Simulation summary

Task: estimate the PET-OMat-S (machine-learned potential) result for MoNb<sub>2</sub>AlC<sub>2</sub> (space group P3m1, #156).
Answer: unit-cell volume 159.7 Å³, number of formula units Z 2 and volume per atom 13.31 Å³

Q: What does DFT-PBEsol give for AlIr<sub>2</sub>Sn<sub>2</sub> (space group P-3m1, #164)?
A: The unit-cell volume (5 atoms) is 90.03 Å³ and the volume per atom is 18.01 Å³.

Q: What does SevenNet-0 (machine-learned potential) give for CoAg<sub>3</sub> (space group Cmmm, #65)?
A: The unit-cell volume (Z = 2) is 129.6 Å³.

Q: What does DFT-PBEsol give for TiNi<sub>3</sub>Au<sub>2</sub> (space group Cmmm, #65)?
A: The unit-cell volume is 158.8 Å³ and the number of atoms in the cell is 12.

Q: What does BLYP+D3 give for tetragonal BiOCl (space group P4/nmm, #129)?
A: The unit-cell volume (6 atoms) is 121.9 Å³.

Q: What does r²SCAN+rVV10 give for CuI (space group P4<sub>2</sub>/mnm, #136)?
A: The unit-cell volume (Z = 4) is 217.1 Å³ and the volume per atom is 27.14 Å³.

Q: What does DFT (r2SCAN) give for Hf<sub>2</sub>NbAl (space group P4/mmm, #123)?
A: The unit-cell volume (Z = 1) is 77.32 Å³.

Q: What does DFT (r2SCAN) give for CeCd2 (space group P6/mmm)?
A: The unit-cell volume is 76.56 Å³ and the number of atoms in the cell is 3.

Q: What does DFT (r2SCAN) give for TlSe-type TlInS<sub>2</sub>?
A: The unit-cell volume (Z = 4) is 418.0 Å³ and the volume per atom is 26.13 Å³.

Task: estimate the DFT (r2SCAN) result for GeSiC (space group Cm, #8).
Answer: unit-cell volume 170.4 Å³ and number of formula units Z 4

Q: What does r²SCAN+rVV10 give for SnNbTeS2Se (space group Cm, no. 8)?
A: The unit-cell volume (24 atoms) is 624.4 Å³ and the volume per atom is 26.02 Å³.

Q: What does DFT (LDA) give for LiRuCd<sub>2</sub> (space group Fm-3m, #225)?
A: The unit-cell volume is 249.1 Å³, the number of formula units Z is 4 and the volume per atom is 15.57 Å³.

Task: estimate the SevenNet-0 (machine-learned potential) result for Heusler CrNi<sub>2</sub>Al.
Answer: unit-cell volume 193.6 Å³ and number of atoms in the cell 16

Task: estimate the MACE-MPA-0+D3(BJ) (machine-learned potential) result for In2GaScP4 (space group P3m1).
Answer: unit-cell volume (Z = 1) 195.3 Å³

Task: estimate the PET-OMat-S (machine-learned potential) result for Mn2AuN (space group R-3m, No. 166).
Answer: unit-cell volume (hexagonal axes, 12 atoms) 143.0 Å³

Task: estimate the DFT (r2SCAN) result for Zr<sub>2</sub>GaN (space group P6<sub>3</sub>/mmc, #194).
Answer: unit-cell volume 128.9 Å³ and number of formula units Z 2

Q: What does DFT (r2SCAN) give for 2H-CaGe<sub>2</sub>?
A: The unit-cell volume (6 atoms) is 140.7 Å³.

Task: estimate the DFT-PBE result for CuCd<sub>4</sub>As<sub>3</sub> (space group P-6m2, #187).
Answer: unit-cell volume (8 atoms) 176.6 Å³ and volume per atom 22.08 Å³

Q: What does DFT-PBEsol give for In2Ga3AlAs6 (space group P-4m2)?
A: The unit-cell volume (Z = 1) is 293.3 Å³.

Q: What does MACE-MPA-0 (machine-learned potential) give for NiRhCo2 (space group R-3m)?
A: The unit-cell volume (hexagonal axes, 12 atoms) is 145.4 Å³ and the volume per atom is 12.12 Å³.

Q: What does DFT (r2SCAN) give for Hf<sub>2</sub>Zr<sub>2</sub>C<sub>3</sub> (space group C2/c, #15)?
A: The unit-cell volume is 409.6 Å³ and the number of atoms in the cell is 28.

Q: What does rev-vdW-DF2 give for orthorhombic InVO<sub>4</sub>?
A: The unit-cell volume (Z = 4) is 329.0 Å³.

Q: What does DFT (r2SCAN) give for Zn<sub>3</sub>Ga<sub>4</sub>Al (space group R-3m, #166)?
A: The unit-cell volume (hexagonal axes) is 417.6 Å³ and the number of formula units Z is 3.

Q: What does PET-OMat-S (machine-learned potential) give for NbW2Mo3Co7 (space group R3m)?
A: The unit-cell volume (hexagonal axes, Z = 3) is 503.3 Å³.